GGA-PBEsol gives Ti3InN4 [Pm-3m] a volume of 10 Å^3/atom.